First-principles data

We ran r2SCAN+SOC on holes in tetragonal Li₈N₂Se [I4₁md, no. 109] (remark: The holes are so heavy that they may hop rather than move in bands, which the calculation assumes) and found that its maximum PF/τ at 300 K is 21 ×10¹⁰ W/(m K² s), its maximum PF/τ at 600 K is 24 ×10¹⁰ W/(m K² s) and its maximum PF/τ at 900 K is 23 ×10¹⁰ W/(m K² s).
When conduction electrons in monoclinic Ca₂AlSbO₆ [P2₁/c, no. 14] is calculated with HSE06+SOC, the maximum PF/τ at 300 K is 2.9 ×10¹⁰ W/(m K² s), the maximum PF/τ at 600 K is 8.0 ×10¹⁰ W/(m K² s) and the maximum PF/τ at 900 K is 14 ×10¹⁰ W/(m K² s).
When holes in CdAl4As4Se [R3m] is calculated with r2SCAN+SOC, the maximum power factor divided by relaxation time at 300 K with a Seebeck coefficient magnitude of at least 100 μV/K is 4.2 ×10¹⁰ W/(m K² s).
We ran HSE06+SOC on conduction electrons in orthorhombic BiRhO₃ [Pnma, no. 62] and found that its maximum power factor divided by relaxation time at 300 K with a Seebeck coefficient magnitude of at least 100 μV/K is 11 ×10¹⁰ W/(m K² s).
We ran HSE06+SOC on holes in ScAlTeO6 [P-31c] and found that its maximum PF/τ at 300 K is 27 ×10¹⁰ W/(m K² s), its maximum PF/τ at 600 K is 41 ×10¹⁰ W/(m K² s) and its maximum PF/τ at 900 K is 44 ×10¹⁰ W/(m K² s).
When holes in orthorhombic NaNb₃O₈ [Ibam, no. 72] is calculated with r2SCAN+SOC, the maximum PF/τ at 300 K is 22 ×10¹⁰ W/(m K² s), the maximum PF/τ at 600 K is 36 ×10¹⁰ W/(m K² s) and the maximum PF/τ at 900 K is 45 ×10¹⁰ W/(m K² s).
When holes in Rb4Mg3H10 [Cmce] is calculated with HSE06+SOC, the maximum PF/τ at 600 K is 16 ×10¹⁰ W/(m K² s) and the maximum PF/τ at 900 K is 18 ×10¹⁰ W/(m K² s).
We ran r2SCAN+SOC on conduction electrons in natisite-type Li₂TiSiO₅ and found that its maximum PF/τ at 300 K is 13 ×10¹⁰ W/(m K² s), its maximum PF/τ at 600 K is 19 ×10¹⁰ W/(m K² s) and its maximum PF/τ at 900 K is 17 ×10¹⁰ W/(m K² s).
When conduction electrons in monoclinic Cu₂HfSe₃ [C2/m, no. 12] is calculated with HSE06+SOC, the maximum PF/τ at 300 K is 6.9 ×10¹⁰ W/(m K² s), the maximum PF/τ at 600 K is 18 ×10¹⁰ W/(m K² s) and the maximum PF/τ at 900 K is 27 ×10¹⁰ W/(m K² s).
When holes in monoclinic Li₄Ca₂MgSi₂N₆ [C2/m, no. 12] is calculated with HSE06+SOC, the maximum PF/τ at 300 K is 19 ×10¹⁰ W/(m K² s), the maximum PF/τ at 600 K is 34 ×10¹⁰ W/(m K² s) and the maximum PF/τ at 900 K is 40 ×10¹⁰ W/(m K² s).
We ran r2SCAN+SOC on conduction electrons in monoclinic Ca₅Ge₂N₆ [C2/c, no. 15] and found that its maximum power factor divided by relaxation time at 600 K with a Seebeck coefficient magnitude of at least 100 μV/K is 6.4 ×10¹⁰ W/(m K² s) and its maximum power factor divided by relaxation time at 900 K with a Seebeck coefficient magnitude of at least 100 μV/K is 13 ×10¹⁰ W/(m K² s).
When holes in tetragonal BaSeS₂ [P4̄2₁m, no. 113] is calculated with HSE06+SOC, the maximum power factor divided by relaxation time at 300 K with a Seebeck coefficient magnitude of at least 100 μV/K is 10 ×10¹⁰ W/(m K² s).
When electrons in BaGaH5 [P21] is calculated with r2SCAN+SOC, the maximum PF/τ at 300 K is 8.8 ×10¹⁰ W/(m K² s), the maximum PF/τ at 600 K is 20 ×10¹⁰ W/(m K² s) and the maximum PF/τ at 900 K is 32 ×10¹⁰ W/(m K² s).
We ran HSE06+SOC on holes in orthorhombic SrMgGe [Pnma, no. 62] and found that its maximum PF/τ at 300 K is 5.5 ×10¹⁰ W/(m K² s), its maximum PF/τ at 600 K is 18 ×10¹⁰ W/(m K² s) and its maximum PF/τ at 900 K is 33 ×10¹⁰ W/(m K² s).
When conduction electrons in hexagonal GeSb₂Te₄ is calculated with r2SCAN+SOC (remark: The undoped crystal's own electrons and holes change the coefficient by 10 μV/K or more up to 10¹⁸ per cm³ at 300 K, up to 10¹⁹ at 600 K and up to 10²⁰ at 900 K, and the second set's often at heavier doping and lower temperature too. Those values, of which some even have their sign reversed, hang on the gap, and on giving electrons and holes the same relaxation time. r2SCAN usually makes a gap too narrow. HSE06 gives these bands a gap of 0.21 eV), the maximum PF/τ at 300 K is 29 ×10¹⁰ W/(m K² s), the maximum PF/τ at 600 K is 75 ×10¹⁰ W/(m K² s) and the maximum PF/τ at 900 K is 110 ×10¹⁰ W/(m K² s).
We ran HSE06+SOC on conduction electrons in orthorhombic PbBr₂ and found that its maximum PF/τ at 300 K is 12 ×10¹⁰ W/(m K² s), its maximum PF/τ at 600 K is 24 ×10¹⁰ W/(m K² s) and its maximum PF/τ at 900 K is 32 ×10¹⁰ W/(m K² s).
We ran HSE06+SOC on conduction electrons in orthorhombic BaCaMgBi₂ [Cmc2₁, no. 36] and found that its maximum power factor divided by relaxation time at 600 K with a Seebeck coefficient magnitude of at least 100 μV/K is 9.3 ×10¹⁰ W/(m K² s) and its maximum power factor divided by relaxation time at 900 K with a Seebeck coefficient magnitude of at least 100 μV/K is 18 ×10¹⁰ W/(m K² s).
When conduction electrons in orthorhombic Ca₂GaAlO₅ [Ima2, no. 46] is calculated with r2SCAN+SOC, the maximum PF/τ at 300 K is 2.8 ×10¹⁰ W/(m K² s), the maximum PF/τ at 600 K is 7.5 ×10¹⁰ W/(m K² s) and the maximum PF/τ at 900 K is 13 ×10¹⁰ W/(m K² s).
We ran HSE06+SOC on holes in rock salt SrTe [Fm3̄m, no. 225] and found that its maximum PF/τ at 300 K is 5.3 ×10¹⁰ W/(m K² s), its maximum PF/τ at 600 K is 14 ×10¹⁰ W/(m K² s) and its maximum PF/τ at 900 K is 25 ×10¹⁰ W/(m K² s).
We ran r2SCAN+SOC on holes in orthorhombic Mg₃V₂O₈ [Cmce, no. 64] and found that its maximum PF/τ at 300 K is 6.7 ×10¹⁰ W/(m K² s) and its maximum PF/τ at 900 K is 13 ×10¹⁰ W/(m K² s).
When holes in monoclinic Ba₂Cu₂O₃ [C2/m, no. 12] is calculated with HSE06+SOC, the maximum PF/τ at 300 K is 24 ×10¹⁰ W/(m K² s), the maximum PF/τ at 600 K is 32 ×10¹⁰ W/(m K² s) and the maximum PF/τ at 900 K is 32 ×10¹⁰ W/(m K² s).
When electrons in AlOCl [Pmmn] is calculated with HSE06+SOC, the maximum PF/τ at 300 K is 2.6 ×10¹⁰ W/(m K² s), the maximum PF/τ at 600 K is 7.2 ×10¹⁰ W/(m K² s) and the maximum PF/τ at 900 K is 13 ×10¹⁰ W/(m K² s).
We ran HSE06+SOC on conduction electrons in anticotunnite Li₂O and found that its maximum PF/τ at 300 K is 3.6 ×10¹⁰ W/(m K² s), its maximum PF/τ at 600 K is 10 ×10¹⁰ W/(m K² s) and its maximum PF/τ at 900 K is 18 ×10¹⁰ W/(m K² s).
We ran r2SCAN+SOC on conduction electrons in tetragonal ordered CuIn₀.₅Al₀.₅S₂ [I4̄, no. 82] and found that its maximum PF/τ at 300 K is 1.8 ×10¹⁰ W/(m K² s), its maximum PF/τ at 600 K is 4.8 ×10¹⁰ W/(m K² s) and its maximum PF/τ at 900 K is 8.5 ×10¹⁰ W/(m K² s).